DFT results

- chromium tetraphosphide (C2/c): r2SCAN meta-GGA volume of the unit cell 297.6 Å³, number of atoms in the cell 20
- aluminum gallium oxide AlGaO$_{3}$ (Pnma): r2SCAN+rVV10 cell volume 183.9 Å³, number of atoms in the cell 20